{"compound": "Ca₃MgO₁₂", "space_group": "No. 5", "method": "vdW-DF3-opt2", "unit-cell volume [Å³]": 363.3, "number of formula units Z": 2}
{"compound": "Y2Ga3", "space_group": "Cmcm", "method": "r2SCAN+SOC", "unit cell volume (20 atoms) [Å³]": 442.5, "volume per atom [Å³]": 22.12}
{"compound": "InGa₂P₃", "space_group": "No. 156", "method": "GFN1-xTB (tight binding)", "unit cell volume (6 atoms) [Å³]": 140.7, "volume per atom [Å³]": 23.45}
{"compound": "rock-salt BaSe", "space_group": "Fm-3m", "method": "PBEsol", "volume of the conventional unit cell [Å³]": 283.0, "number of formula units Z": 4}
{"compound": "BeZn₃S₄", "space_group": "No. 215", "method": "LDA", "unit cell volume [Å³]": 138.0, "number of formula units Z": 1}
{"compound": "HfMoGe4", "space_group": "C2/m", "method": "HSE06", "cell volume V (12 atoms) [Å³]": 195.6, "volume per atom [Å³]": 16.30}
{"compound": "Sn13Si3", "space_group": "P3m1", "method": "GFN1-xTB (tight binding)", "conventional cell volume (16 atoms) [Å³]": 508.4, "volume per atom [Å³]": 31.78}
{"compound": "CsMgMoF6", "space_group": "Imma", "method": "r2SCAN+U", "unit cell volume [Å³]": 593.6, "number of formula units Z": 4, "volume per atom [Å³]": 16.49}
{"compound": "chalcopyrite CdSiP₂", "method": "WC", "unit cell volume [Å³]": 335.0, "number of atoms in the cell": 16}
{"compound": "Mn2Zr2CSi2", "space_group": "I4/mmm", "method": "LDA", "unit cell volume (14 atoms) [Å³]": 187.4}
{"compound": "SrAgBi", "space_group": "No. 186", "method": "PBEsol", "unit cell volume [Å³]": 169.3, "number of formula units Z": 2}
{"compound": "Na₂ZnGe", "space_group": "No. 63", "method": "r2SCAN", "unit-cell volume [Å³]": 365.1, "number of formula units Z": 4}
{"compound": "KCu₂MoCl₈", "space_group": "No. 2", "method": "r2SCAN+U+rVV10", "unit cell volume (Z = 1) [Å³]": 296.8}
{"compound": "Sr₄SbAs", "space_group": "No. 63", "method": "r2SCAN", "cell volume V [Å³]": 850.4, "number of formula units Z": 4}
{"compound": "TaNbCo₄", "space_group": "No. 187", "method": "PET-OMat-S (machine-learned potential)", "unit-cell volume [Å³]": 151.8, "number of formula units Z": 2}
{"compound": "GdZnAs", "space_group": "No. 11", "method": "PBE+U", "cell volume (12 atoms) [Å³]": 252.4}
{"compound": "Sn₂PbCdZnSe₅", "space_group": "No. 8", "method": "PET-OMat-S (machine-learned potential)", "volume of the conventional unit cell (Z = 2) [Å³]": 531.0}
{"compound": "CsErZnTe₃", "space_group": "No. 63", "method": "r2SCAN+rVV10", "cell volume V [Å³]": 841.0, "number of formula units Z": 4}
{"compound": "ordered ZnSe₀.₅Te₀.₅", "space_group": "No. 156", "method": "PBE+D3(BJ)", "cell volume (4 atoms) [Å³]": 104.6}
{"compound": "ordered Cs₀.₅Rb₀.₅VAs₂", "space_group": "No. 216", "method": "HSE06", "cell volume (32 atoms) [Å³]": 1140}
{"compound": "KLi₄Br₅", "space_group": "No. 4", "method": "r2SCAN+rVV10", "cell volume [Å³]": 533.0, "number of formula units Z": 2}
{"compound": "Ge₂TeSe₄S₂", "space_group": "No. 5", "method": "r2SCAN+rVV10", "unit cell volume (18 atoms) [Å³]": 431.9, "volume per atom [Å³]": 23.99}
{"compound": "C₁₆H₂₂Cl₆F₂N₂Sn", "space_group": "No. 2", "method": "r2SCAN+rVV10", "volume of the conventional unit cell [Å³]": 551.2, "number of formula units Z": 1}
{"compound": "CsRbK₂OBr₂", "space_group": "No. 107", "method": "r2SCAN+rVV10", "unit-cell volume [Å³]": 468.0, "number of formula units Z": 2, "volume per atom [Å³]": 33.43}
{"compound": "LiCuAl2", "space_group": "P-3m1", "method": "PBEsol", "cell volume [Å³]": 74.37, "number of atoms in the cell": 4}
{"compound": "BiMoN₃", "space_group": "No. 63", "method": "HISS", "cell volume (20 atoms) [Å³]": 287.6}
{"compound": "YScCuAg", "space_group": "No. 99", "method": "PBEsol", "volume of the conventional unit cell [Å³]": 78.55, "number of formula units Z": 1}
{"compound": "MgCdHg₂S₄", "space_group": "No. 6", "method": "r2SCAN", "unit cell volume [Å³]": 200.0, "number of formula units Z": 1}
{"compound": "CoIn₃", "space_group": "No. 194", "method": "SevenNet-0 (machine-learned potential)", "cell volume V (8 atoms) [Å³]": 193.6, "volume per atom [Å³]": 24.20}
{"compound": "Cr₄Mo₂O₉", "space_group": "No. 165", "method": "r2SCAN+U", "cell volume V [Å³]": 312.9, "number of atoms in the cell": 30}
{"compound": "Cd₅Pb₃Sn₂Se₄Te₆", "space_group": "No. 5", "method": "r2SCAN", "volume of the unit cell (Z = 2) [Å³]": 1171, "volume per atom [Å³]": 29.27}
{"compound": "SrNi2SiGe", "space_group": "I4mm", "method": "MACE-MPA-0 (machine-learned potential)", "conventional cell volume [Å³]": 174.9, "number of atoms in the cell": 10}